When Y2Cu(SO4)2(TeO3)2 (P-1, triclinic) is calculated with r2SCAN+U, the unit cell volume is 280.6 Å³, the number of atoms in the cell is 21 and the volume per atom is 13.36 Å³.
When ZnIn2Se4 (R3m, rhombohedral) is calculated with rev-vdW-DF2, the volume of the unit cell (hexagonal axes, Z = 3) is 561.0 Å³.
When ordered Si0.5Ge2.5P4 (Pm, monoclinic) is calculated with DFT-PBEsol, the unit-cell volume is 311.0 Å³, the number of atoms in the cell is 14 and the volume per atom is 22.21 Å³.
We ran DFT-r2SCAN on Na3W4O12 (Im-3m, cubic) and found that its unit-cell volume is 458.1 Å³ and its number of atoms in the cell is 38.